{"formula": "CaMgPt2O6", "sg": "R3", "xc": "vdW-DF3-opt1", "hole effective mass (harmonic mean over directions) [m0]": 1.956}
{"formula": "C2H2N6O4", "sg": "P2_1/c", "case": "pressurized to 2 GPa", "xc": "LDA", "remark": "doubtful", "hole effective mass (harmonic mean over directions) [m0]": 5.689}
{"formula": "BeFeSi", "sg": "I4mm", "xc": "GGA-PBEsol", "remark": "doubtful: the gap is so narrow that the bands may be inverted", "hole effective mass (harmonic mean over directions) [m0]": 0.391}
{"formula": "C4H10N2O2", "sg": "Pnma", "case": "+1.6% biaxial strain in the (100) plane, other dimensions held", "xc": "PBEsol+D3(BJ)", "hole effective mass (harmonic mean over directions) [m0]": 3.288}
{"formula": "Cs3Na6SbAs2O12", "sg": "I222", "xc": "GGA-PBEsol", "remark": "doubtful", "hole effective mass (harmonic mean over directions) [m0]": 2.128}
{"formula": "AgCuIn2SeS3", "sg": "P1", "xc": "HSE06", "hole effective mass (harmonic mean over directions) [m0]": 0.396, "mixing energy relative to AgCuIn2Se4 and AgCuIn2S4 in the I-4 structure [meV/atom]": 2.746}
{"formula": "YIn2GaN4", "sg": "P3m1", "xc": "LAK", "hole effective mass (harmonic mean over directions) [m0]": 0.624}
{"formula": "Ca3MgO12", "sg": "C2", "xc": "mBJ", "hole effective mass (harmonic mean over directions) [m0]": 3.284}
{"formula": "MgZn6S6Se", "sg": "R3m", "xc": "SG4", "hole effective mass (harmonic mean over directions) [m0]": 0.419}
{"formula": "BeAg2TiO4", "sg": "I-42m", "xc": "PBEsol+U", "remark": "doubtful", "hole effective mass (harmonic mean over directions) [m0]": 2.044}
{"formula": "Ba3ZrTi2O9", "sg": "Pmm2", "case": "(010) in-plane biaxial strain of +2%", "xc": "GGA-PBEsol", "remark": "doubtful", "hole effective mass (harmonic mean over directions) [m0]": 1.347}
{"formula": "Li3BiO4", "sg": "P2/c", "xc": "GGA-PBEsol", "remark": "doubtful", "hole effective mass (harmonic mean over directions) [m0]": 1.783}
{"formula": "C6H3Cl2NO2", "sg": "P2_1/m", "case": "pressurized to 4 GPa", "xc": "SOGGA", "hole effective mass (harmonic mean over directions) [m0]": 3.334}
{"formula": "K2Na2STe", "sg": "P4mm", "xc": "HLE17", "remark": "doubtful", "hole effective mass (harmonic mean over directions) [m0]": 1.159}
{"formula": "LiAgAl2Se4", "sg": "I-42m", "xc": "GGA-PBEsol", "remark": "doubtful", "hole effective mass (harmonic mean over directions) [m0]": 0.859}
{"formula": "Sn4PtS3Se7", "sg": "Cm", "case": "sheet, 2 layers", "xc": "r²SCAN", "hole effective mass (harmonic mean over directions) [m0]": 0.525}
{"formula": "C16H10HgN4O2", "sg": "P-1", "xc": "rVV10", "hole effective mass (harmonic mean over directions) [m0]": 1.660, "polycrystalline shear modulus in the Voigt-Reuss-Hill approximation [GPa]": 7.47, "aggregate Young's modulus Y (VRH) [GPa]": 19.77, "Poisson's ratio (Hill)": 0.324}
{"formula": "K2CaCdBiSb", "sg": "I2_12_12_1", "xc": "mTASK", "remark": "doubtful", "hole effective mass (harmonic mean over directions) [m0]": 0.549}
{"formula": "Ga2Al5Sb7", "sg": "R3m", "xc": "r²SCAN", "hole effective mass (harmonic mean over directions) [m0]": 0.164}
{"formula": "Cu2InGaO4", "sg": "Pnnm", "xc": "LDA", "remark": "doubtful", "hole effective mass (harmonic mean over directions) [m0]": 2.757}
{"formula": "In5P2As3", "sg": "Cm", "xc": "r²SCAN", "hole effective mass (harmonic mean over directions) [m0]": 0.085}
{"formula": "C3H3BrN2O3", "sg": "P2_1/m", "case": "(001) in-plane biaxial strain of +1%", "xc": "rVV10", "remark": "doubtful", "hole effective mass (harmonic mean over directions) [m0]": 2.984}
{"formula": "YSc2InN4", "sg": "Cm", "xc": "r²SCAN", "hole effective mass (harmonic mean over directions) [m0]": 0.663, "polycrystalline shear modulus in the Voigt-Reuss-Hill approximation [GPa]": 120.5, "aggregate Young's modulus Y (VRH) [GPa]": 297.9, "Poisson's ratio (Hill)": 0.236, "longitudinal sound velocity vl (polycrystalline) [km/s]": 7.779}
{"formula": "InSbO3", "sg": "R3m", "xc": "r²SCAN+rVV10", "remark": "doubtful", "hole effective mass (harmonic mean over directions) [m0]": 1.872}